{"formula": "Cu2Au3Zn3", "sg": "P-62m, no. 189", "xc": "r²SCAN", "distance to the convex hull [meV/atom]": 38, "cohesive energy (E_coh) [eV atom⁻¹]": 2.95, "Fermi-level density of states [per eV per atom]": 0.27, "band-structure Sommerfeld coefficient γ_band [mJ/(mol K²)]": 5.04, "ρ_calc [g/cm³]": 12.42, "formation energy with SOC [eV atom⁻¹]": -0.155}
{"formula": "Ti2Ag", "sg": "I4/mmm, no. 139", "xc": "r²SCAN", "vibrational entropy S_vib at T = 50 K [J/(mol K)]": 8.7, "vibrational entropy S_vib at T = 100 K [J/(mol K)]": 30.6, "vibrational entropy S_vib at T = 200 K [J/(mol K)]": 69.3, "vibrational entropy S_vib at T = 298 K [J/(mol K)]": 96.0, "vibrational entropy S_vib at T = 600 K [J/(mol K)]": 146.4, "vibrational entropy S_vib at T = 1000 K [J/(mol K)]": 184.2}
{"formula": "Al2Co5Ni", "sg": "I4/mmm, no. 139", "xc": "PBEsol+DMFT", "electronic heat capacity coefficient [mJ/(mol K²)]": 73.088}
{"formula": "NbMoTe4", "sg": "C2/m, no. 12", "xc": "r2SCAN+rVV10", "distance to the convex hull [meV/atom]": 96, "cohesive energy (E_coh) [eV atom⁻¹]": 4.13, "Fermi-level density of states [per eV per atom]": 0.40, "band-structure Sommerfeld coefficient γ_band [mJ/(mol K²)]": 5.64, "ρ_calc [g/cm³]": 7.17, "formation energy with SOC [eV atom⁻¹]": -0.325}
{"formula": "CoSiP2", "sg": "C2, no. 5", "xc": "PBEsol+DMFT", "electronic heat capacity coefficient [mJ/(mol K²)]": 5.212}
{"formula": "ThCo2Ni3", "sg": "Cmmm, no. 65", "xc": "r2SCAN, quasi-harmonic to first order, at constant pressure, with the electrons' part, if any", "heat capacity at constant pressure at 300 K (r2SCAN) [J/(mol K)]": 148.2}
{"formula": "TaVSi", "sg": "P4/nmm", "xc": "r²SCAN", "distance to the convex hull [meV/atom]": 52, "cohesive energy (E_coh) [eV atom⁻¹]": 6.40, "Fermi-level density of states [per eV per atom]": 0.50, "band-structure Sommerfeld coefficient γ_band [mJ/(mol K²)]": 3.51, "ρ_calc [g/cm³]": 9.92, "formation energy with SOC [eV atom⁻¹]": -0.632}
{"formula": "Ni3Rh4Ir2", "sg": "C2/m", "xc": "r²SCAN", "distance to the convex hull [meV/atom]": 36, "cohesive energy (E_coh) [eV atom⁻¹]": 5.53, "Fermi-level density of states [per eV per atom]": 1.19, "band-structure Sommerfeld coefficient γ_band [mJ/(mol K²)]": 25.20, "ρ_calc [g/cm³]": 13.87, "formation energy with SOC [eV atom⁻¹]": 0.011}
{"formula": "VNi2Ru", "sg": "I-4m2, no. 119", "xc": "r²SCAN", "distance to the convex hull [meV/atom]": 77, "cohesive energy (E_coh) [eV atom⁻¹]": 5.21, "Fermi-level density of states [per eV per atom]": 0.99, "band-structure Sommerfeld coefficient γ_band [mJ/(mol K²)]": 9.36, "ρ_calc [g/cm³]": 9.40}
{"formula": "Mg3Rh2NiIn3(10-10)", "sg": "P-62m, no. 189", "case": "film 6.5 angstroms in thickness", "xc": "PBEsol+DMFT", "electronic heat capacity coefficient [mJ/(mol K²)]": 12.888}
{"formula": "NiAuSn4", "sg": "P4/mmm, no. 123", "xc": "r²SCAN", "distance to the convex hull [meV/atom]": 73, "cohesive energy (E_coh) [eV atom⁻¹]": 3.58, "Fermi-level density of states [per eV per atom]": 0.44, "band-structure Sommerfeld coefficient γ_band [mJ/(mol K²)]": 6.24, "ρ_calc [g/cm³]": 8.88, "formation energy with SOC [eV atom⁻¹]": -0.060}
{"formula": "Nb2Co2In", "sg": "Cmmm, no. 65", "xc": "r²SCAN", "distance to the convex hull [meV/atom]": 81, "cohesive energy (E_coh) [eV atom⁻¹]": 4.99, "Fermi-level density of states [per eV per atom]": 0.58, "band-structure Sommerfeld coefficient γ_band [mJ/(mol K²)]": 6.80, "ρ_calc [g/cm³]": 8.66}
{"formula": "Ag2Cr3TaS8", "sg": "Pm, no. 6", "xc": "r²SCAN", "distance to the convex hull [meV/atom]": 49, "cohesive energy (E_coh) [eV atom⁻¹]": 4.25, "Fermi-level density of states [per eV per atom]": 0.21, "band-structure Sommerfeld coefficient γ_band [mJ/(mol K²)]": 6.9, "ρ_calc [g/cm³]": 4.83, "formation energy with SOC [eV atom⁻¹]": -0.839}
{"formula": "ordered Sr0.25Ca0.75", "sg": "Pmm2, no. 25", "xc": "r²SCAN", "distance to the convex hull [meV/atom]": 0.0, "cohesive energy (E_coh) [eV atom⁻¹]": 2.02, "Fermi-level density of states [per eV per atom]": 0.46, "band-structure Sommerfeld coefficient γ_band [mJ/(mol K²)]": 1.09, "ρ_calc [g/cm³]": 1.86}
{"formula": "Y3ZnSn2", "sg": "Pnma, no. 62", "xc": "r²SCAN", "distance to the convex hull [meV/atom]": 37, "cohesive energy (E_coh) [eV atom⁻¹]": 4.14, "Fermi-level density of states [per eV per atom]": 0.51, "band-structure Sommerfeld coefficient γ_band [mJ/(mol K²)]": 7.20, "ρ_calc [g/cm³]": 5.98, "formation energy with SOC [eV atom⁻¹]": -0.746}
{"formula": "TaWV2P4", "sg": "Fmm2", "xc": "PBEsol+DMFT", "electronic heat capacity coefficient [mJ/(mol K²)]": 11.248}
{"formula": "SrCaZnP2", "sg": "Cmc2_1, no. 36", "xc": "r²SCAN", "molar heat capacity at constant volume at 50 K [J/(mol K)]": 33.0, "molar heat capacity at constant volume at 100 K [J/(mol K)]": 75.0, "molar heat capacity at constant volume at 200 K [J/(mol K)]": 107.0, "molar heat capacity at constant volume at 298 K [J/(mol K)]": 116.0, "molar heat capacity at constant volume at 600 K [J/(mol K)]": 122.5, "molar heat capacity at constant volume at 1000 K [J/(mol K)]": 124.0}
{"formula": "Th2Mn2Ge2C", "sg": "C2/m, no. 12", "xc": "r²SCAN", "distance to the convex hull [meV/atom]": 17, "cohesive energy (E_coh) [eV atom⁻¹]": 5.42, "Fermi-level density of states [per eV per atom]": 0.37, "band-structure Sommerfeld coefficient γ_band [mJ/(mol K²)]": 6.16, "ρ_calc [g/cm³]": 9.15, "formation energy with SOC [eV atom⁻¹]": -0.604}
{"formula": "YAuSi", "sg": "Immm, no. 71", "xc": "r²SCAN", "distance to the convex hull [meV/atom]": 28, "cohesive energy (E_coh) [eV atom⁻¹]": 4.96, "Fermi-level density of states [per eV per atom]": 0.37, "band-structure Sommerfeld coefficient γ_band [mJ/(mol K²)]": 2.64, "ρ_calc [g/cm³]": 8.44, "formation energy with SOC [eV atom⁻¹]": -0.919}
{"formula": "TiRu3Ga2", "sg": "P4/mmm", "xc": "r²SCAN", "distance to the convex hull [meV/atom]": 34, "cohesive energy (E_coh) [eV atom⁻¹]": 5.43, "Fermi-level density of states [per eV per atom]": 0.65, "band-structure Sommerfeld coefficient γ_band [mJ/(mol K²)]": 9.18, "ρ_calc [g/cm³]": 9.85}
{"formula": "V3Fe2", "sg": "P4/mmm, no. 123", "xc": "r²SCAN", "distance to the convex hull [meV/atom]": 34, "cohesive energy (E_coh) [eV atom⁻¹]": 4.74, "Fermi-level density of states [per eV per atom]": 0.79, "band-structure Sommerfeld coefficient γ_band [mJ/(mol K²)]": 9.35, "ρ_calc [g/cm³]": 6.90}
{"formula": "Ru2Co", "sg": "P-3m1, no. 164", "xc": "PBEsol+DMFT", "electronic heat capacity coefficient [mJ/(mol K²)]": 15.849}
{"formula": "Ba2H2Se", "sg": "P-3m1", "xc": "r2SCAN+rVV10", "vibrational entropy S_vib at T = 50 K [J/(mol K)]": 24.5, "vibrational entropy S_vib at T = 100 K [J/(mol K)]": 62.5, "vibrational entropy S_vib at T = 200 K [J/(mol K)]": 112.5, "vibrational entropy S_vib at T = 298 K [J/(mol K)]": 147.5, "vibrational entropy S_vib at T = 600 K [J/(mol K)]": 222.0, "vibrational entropy S_vib at T = 1000 K [J/(mol K)]": 282.0}
{"formula": "Sr2Ru3O8", "sg": "C2/m, no. 12", "xc": "r²SCAN", "vibrational entropy S_vib at T = 50 K [J/(mol K)]": 20, "vibrational entropy S_vib at T = 100 K [J/(mol K)]": 68, "vibrational entropy S_vib at T = 200 K [J/(mol K)]": 173, "vibrational entropy S_vib at T = 298 K [J/(mol K)]": 264, "vibrational entropy S_vib at T = 600 K [J/(mol K)]": 462, "vibrational entropy S_vib at T = 1000 K [J/(mol K)]": 620}